Task: estimate the r²SCAN+rVV10 result for C$_2$Cl$_3$O$_4$Y [C2/m].
Answer: D$_{calc}$ 2.29 g/cc, energy relative to competing phases 84 meV atom⁻¹ and cohesive energy 5.33 eV per atom

Q: What does r2SCAN meta-GGA give for CsSe [P6$_3$/m]?
A: The D$_{calc}$ is 4.13 g/cc, the energy relative to competing phases is 47 meV atom⁻¹, the cohesive energy is 2.70 eV per atom and the DOS at the Fermi level is 0.43 per eV per atom.

Task: estimate the DFT (PBE) result for ClO$_4$Sb$_2$Y [P2$_1$/c].
Answer: D$_{calc}$ 5.27 g/cc, energy relative to competing phases -10 meV atom⁻¹ and cohesive energy 4.95 eV per atom

Q: What does r2SCAN meta-GGA give for Ti3Pt4As4 [P-43m]?
A: The D$_{calc}$ is 9.76 g/cc, the energy relative to competing phases is 68 meV atom⁻¹ and the cohesive energy is 5.20 eV per atom.

Task: estimate the DFT (PBEsol) result for Ge$_2$NpPt$_2$ [P2$_1$/c].
Answer: D$_{calc}$ 14.09 g/cc and DOS at the Fermi level 1.72 per eV per atom

Task: estimate the r²SCAN+rVV10 result for ordered Rb$_{0.75}$Na$_{1.25}$TiO$_3$ [Cm].
Answer: D$_{calc}$ 3.65 g/cc, energy relative to competing phases 20 meV atom⁻¹ and cohesive energy 5.27 eV per atom

Q: What does DFT (PBE) give for ordered MgIn$_{2.5}$Ga$_{0.5}$ [P4/mmm]?
A: The D$_{calc}$ is 5.84 g/cc, the energy relative to competing phases is 8 meV atom⁻¹, the cohesive energy is 2.20 eV per atom and the DOS at the Fermi level is 0.42 per eV per atom.

Q: What does r2SCAN meta-GGA give for ordered Ta$_{1.5}$Nb$_{0.5}$Os$_2$Ga [R-3m]?
A: The D$_{calc}$ is 16.44 g/cc, the cohesive energy is 7.14 eV per atom and the DOS at the Fermi level is 0.31 per eV per atom.

Q: What does r²SCAN+rVV10 give for Ag$_3$NbSe$_4$ [I-42m]?
A: The D$_{calc}$ is 5.79 g/cc and the cohesive energy is 3.76 eV per atom.

Task: estimate the r2SCAN meta-GGA result for GeLiMgNi [F-43m].
Answer: D$_{calc}$ 5.08 g/cc, energy relative to competing phases 52 meV atom⁻¹, cohesive energy 3.28 eV per atom and DOS at the Fermi level 0.33 per eV per atom

Task: estimate the r²SCAN+rVV10 result for CdCl$_2$F$_4$Hg$_2$ [P-3m1].
Answer: D$_{calc}$ 7.03 g/cc, energy relative to competing phases 3 meV atom⁻¹ and cohesive energy 2.67 eV per atom

Task: estimate the DFT (PBEsol) result for alpha-GaO$_4$P [P3$_1$21].
Answer: D$_{calc}$ 3.52 g/cc
In experiments on it, the density is 3.54 g/cm³ (trigonal (quartz form), X-ray density).